Computed values

r2SCAN with HSE06 band edges gives an O antisite on the F site in ScTeO3F (Pnna) (remark: further charges may be stable) a number of unpaired spins in charge state 0 of 1 and a number of unpaired spins in charge state -1 of 0.00.

r2SCAN+rVV10 with HSE06 band edges predicts that F on Se's site in beta-GeSe2 (P21/c) (site 4e at 0.23 0.12 0.9) has a number of unpaired spins in charge state +1 of 0.00, a number of unpaired spins in charge state 0 of 1 and a number of unpaired spins in charge state -1 of 0.00.

r2SCAN with HSE06 band edges predicts that a vacancy on the Zn sublattice in zinc selenide has a number of unpaired spins in charge state -1 of 1 and a number of unpaired spins in charge state -2 of 0.00.

r2SCAN+rVV10 with HSE06 band edges gives H in an interstitial position in anorpiment (arsenic(III) sulfide) (P-1) a number of unpaired spins in charge state +1 of 0.00, a number of unpaired spins in charge state 0 of 1 and a number of unpaired spins in charge state -1 of 0.00.

r2SCAN with HSE06 band edges gives a Li-on-Sr substitution in Ga4Sr3O9 (P-1) (lattice site 2i, frac. coords [0.06, 0.05, 0.19]) a number of unpaired spins in charge state +1 of 0.00, a number of unpaired spins in charge state 0 of 1 and a number of unpaired spins in charge state -1 of 0.00.

r2SCAN with HSE06 band edges predicts that a Sc antisite on the Bi site in ScBiSr2O6 (P2_1/c) has a number of unpaired spins in charge state 0 of 0.00, a number of unpaired spins in charge state -1 of 1 and a number of unpaired spins in charge state -2 of 0.00.

r2SCAN with HSE06 band edges gives a Mn-on-Mg substitution in strontium magnesium molybdate (I4/m) a number of unpaired spins in charge state +5 of 2, a number of unpaired spins in charge state +2 of 3, a number of unpaired spins in charge state +1 of 4 and a number of unpaired spins in charge state 0 of 5.

r2SCAN+rVV10 with HSE06 band edges gives Si vacancy in BaGeSiS4 (P21/m) a number of unpaired spins in charge state +2 of 0.00, a number of unpaired spins in charge state +1 of 1, a number of unpaired spins in charge state 0 of 0.00, a number of unpaired spins in charge state -2 of 0.00, a number of unpaired spins in charge state -3 of 1 and a number of unpaired spins in charge state -4 of 0.00.

r2SCAN with HSE06 band edges predicts that S on O's site in Li2O2 (C2/m) (remark: further charges may be stable) has a number of unpaired spins in charge state +1 of 1 and a number of unpaired spins in charge state 0 of 0.00.

r2SCAN+rVV10 with HSE06 band edges predicts that a N-on-Te substitution in Ba2Ge2Te5 (Pna2_1) (at (0.06, 0.68, 0.95), Wyckoff 4a) has a number of unpaired spins in charge state 0 of 1 and a number of unpaired spins in charge state -1 of 0.00.

r2SCAN with HSE06 band edges gives a vacancy on the In sublattice in double perovskite TaInSr2O6 a number of unpaired spins in charge state +3 of 0.00, a number of unpaired spins in charge state +1 of 0.00, a number of unpaired spins in charge state -2 of 1 and a number of unpaired spins in charge state -3 of 0.00.

r2SCAN with HSE06 band edges predicts that interstitial N in Mg2InPN4 (Pmn21) has a number of unpaired spins in charge state +2 of 1, a number of unpaired spins in charge state +1 of 0.00, a number of unpaired spins in charge state 0 of 1 and a number of unpaired spins in charge state -1 of 0.00.

r2SCAN with HSE06 band edges gives a vacancy on the Se sublattice in CdCu2SiSeS3 (Cm) a number of unpaired spins in charge state +2 of 0.00, a number of unpaired spins in charge state 0 of 0.00 and a number of unpaired spins in charge state -1 of 1.

r2SCAN+rVV10 with HSE06 band edges predicts that a vacancy on the As sublattice in Ge2SiAs3 (C2/m) (lattice site 4i, frac. coords [0.34, 0, 0.95]) has a number of unpaired spins in charge state 0 of 1 and a number of unpaired spins in charge state -2 of 1.

r2SCAN with HSE06 band edges predicts that a K-on-Ba substitution in double perovskite NbTmBa2O6 has a number of unpaired spins in charge state +1 of 0.00, a number of unpaired spins in charge state 0 of 1 and a number of unpaired spins in charge state -1 of 0.00.

r2SCAN with HSE06 band edges predicts that a vacancy on the Ge sublattice in Ga2ZnGeN4 (I-42m) (remark: further charges may be stable) has a number of unpaired spins in charge state +4 of 0.00, a number of unpaired spins in charge state +3 of 1, a number of unpaired spins in charge state +2 of 0.00, a number of unpaired spins in charge state +1 of 1, a number of unpaired spins in charge state 0 of 0.00 and a number of unpaired spins in charge state -1 of 3.

r2SCAN with HSE06 band edges gives Mg on Na's site in NaBa3TaO6 (R-3c) (remark: further charges may be stable) a number of unpaired spins in charge state +1 of 0.00 and a number of unpaired spins in charge state 0 of 1.

r2SCAN+rVV10 with HSE06 band edges predicts that a vacancy on the Se sublattice in Ga2AgAsSe2 (I-4m2) has a number of unpaired spins in charge state 0 of 0.00 and a number of unpaired spins in charge state -1 of 1.

r2SCAN with HSE06 band edges gives a vacancy on the Sc sublattice in ScSe2 (C2/m) a number of unpaired spins in charge state -2 of 1 and a number of unpaired spins in charge state -3 of 0.00.

r2SCAN with HSE06 band edges gives a Ca antisite on the Ba site in barytocalcite barium calcium carbonate a number of unpaired spins in charge state +1 of 1, a number of unpaired spins in charge state 0 of 0.00, a number of unpaired spins in charge state -2 of 0.00 and a number of unpaired spins in charge state -4 of 0.00.

r2SCAN with HSE06 band edges predicts that a vanadium-on-Zn substitution in ordered ZnTe0.2Se0.8 (I-4m2) (4e Wyckoff site, (x, y, z) = (0, 0, 0.19)) has a number of unpaired spins in charge state +1 of 2 and a number of unpaired spins in charge state 0 of 3.

r2SCAN with HSE06 band edges predicts that a vacancy on the S sublattice in GaLu5S9 (P-1) (lattice site 2i, frac. coords [0.09, 0.98, 0.81]) (remark: further charges may be stable) has a number of unpaired spins in charge state +2 of 0.00, a number of unpaired spins in charge state +1 of 1 and a number of unpaired spins in charge state 0 of 0.00.

r2SCAN with HSE06 band edges gives interstitial Pd in CdPdF6 (R-3) (remark: further charges may be stable) a number of unpaired spins in charge state +3 of 1, a number of unpaired spins in charge state +2 of 2, a number of unpaired spins in charge state +1 of 3 and a number of unpaired spins in charge state 0 of 2.

r2SCAN+rVV10 with HSE06 band edges gives a C-on-As substitution in SnSr3As4 (Pnma) (8d: 0.13, 0.53, 0.96) a number of unpaired spins in charge state +1 of 0.00, a number of unpaired spins in charge state 0 of 1 and a number of unpaired spins in charge state -1 of 0.00.